PBEsol run on Bi₂CaO₄ (Fdd2) finished: volume of the conventional unit cell = 905.5 Å³, number of formula units Z = 8
PBE run on Be₂Ir₃Ni₂Pt₂ (I4/mmm) finished: volume of the conventional unit cell = 223.7 Å³, number of formula units Z = 2
r2SCAN+U run on CrF₄Ra (I4/mcm) finished: volume of the conventional unit cell (Z = 4) = 434.2 Å³
r2SCAN run on AcPd2F8 (Immm) finished: volume of the conventional unit cell (Z = 2) = 323.4 Å³, volume per atom = 14.70 Å³
PBEsol run on AsRuSb (Pmn2₁) finished: volume of the conventional unit cell = 112.5 Å³, number of formula units Z = 2
HSEsol run on AgCd15Ge15BiAs32 (P-4) finished: volume of the conventional unit cell = 1590 Å³, number of formula units Z = 1
r2SCAN run on BaSr2Cu6Al3 (C2/m) finished: volume of the conventional unit cell = 521.6 Å³, number of formula units Z = 2, volume per atom = 21.73 Å³
PET-OMAD-S (machine-learned potential) run on AuSbSr₂ (Amm2) finished: volume of the conventional unit cell (8 atoms) = 245.9 Å³
HSE06 run on MnV₄W (F4̄3m) finished: volume of the conventional unit cell = 335.4 Å³, number of atoms in the cell = 24
r2SCAN+rVV10 run on Fr₂LiNbS₄ (P1̄) finished: volume of the conventional unit cell = 504.0 Å³, number of formula units Z = 2
HSE06 run on BaBeHP (P3m1) finished: volume of the conventional unit cell (4 atoms) = 68.70 Å³, volume per atom = 17.18 Å³
PBEsol run on HfNi (P31m) finished: volume of the conventional unit cell (Z = 9) = 277.3 Å³
LAK run on MoSe₄Sr (I4₁/amd) finished: volume of the conventional unit cell = 818.7 Å³, number of atoms in the cell = 24
r2SCAN run on AgAlSe₄Zn₂ (I4̄2m) finished: volume of the conventional unit cell (16 atoms) = 378.6 Å³
r2SCAN run on CsCl-type CdSc finished: volume of the conventional unit cell (2 atoms) = 43.68 Å³
PBE run on Ge₃O₈Sn (Pmmm) finished: volume of the conventional unit cell = 127.6 Å³, number of formula units Z = 1
r2SCAN run on As₂Ga₄PSb (P4̄2m) finished: volume of the conventional unit cell = 188.3 Å³, number of formula units Z = 1
r2SCAN-L run on mercurous chloride (I4/mmm) finished: volume of the conventional unit cell = 228.5 Å³, number of atoms in the cell = 8
r2SCAN+rVV10 run on Cu₂Ni₃Se₈ (R3̄m) finished: volume of the conventional unit cell (hexagonal axes) = 717.2 Å³, number of formula units Z = 3
r2SCAN+rVV10 run on Li₃RhSi (R3̄m) finished: volume of the conventional unit cell (hexagonal axes) = 400.2 Å³, number of atoms in the cell = 30
r2SCAN run on BaO₈Sc₂Si₂ (R3̄) finished: volume of the conventional unit cell (hexagonal axes, 39 atoms) = 519.5 Å³
r2SCAN+rVV10 run on Ni2CoAl4 (P4/mmm) finished: volume of the conventional unit cell (Z = 1) = 91.02 Å³, volume per atom = 13.00 Å³
r2SCANh run on Cu₂LuO₄Sc (P3̄m1) finished: volume of the conventional unit cell (8 atoms) = 108.6 Å³
PET-OMat-S (machine-learned potential) run on Al₅N₈Y₃ (Cm) finished: volume of the conventional unit cell (32 atoms) = 424.1 Å³
r2SCAN+rVV10+SOC run on NbTaW₂ (C2/m) finished: volume of the conventional unit cell = 133.1 Å³, number of formula units Z = 2
EAM (force field) run on Mo₃Ti (Fm3̄m) finished: volume of the conventional unit cell = 256.7 Å³, number of formula units Z = 4, volume per atom = 16.04 Å³
MACE-MPA-0 (machine-learned potential) run on beryllium sulfide (P4₂/mnm) finished: volume of the conventional unit cell (8 atoms) = 121.3 Å³
PBE+D3(BJ) run on sphalerite (zinc sulfide) finished: volume of the conventional unit cell = 155.5 Å³, number of formula units Z = 4
SevenNet-l3i5 (machine-learned potential) run on Y3Sc3C2 (C2) finished: volume of the conventional unit cell = 354.5 Å³, number of formula units Z = 2, volume per atom = 22.16 Å³
SCAN run on Mo₂N₃Ta (R32) finished: volume of the conventional unit cell (hexagonal axes, 18 atoms) = 184.9 Å³, volume per atom = 10.27 Å³
r2SCAN run on Cd₂NSnY (P4/mmm) finished: volume of the conventional unit cell (5 atoms) = 101.8 Å³, volume per atom = 20.36 Å³
LDA run on rock-salt SrTe (Fm-3m) finished: volume of the conventional unit cell = 279.3 Å³, number of formula units Z = 4